compound	symmetry	method	spin moment of gadolinium [μ_B]
GdPdBi	F-43m	optB86b-vdW	6.95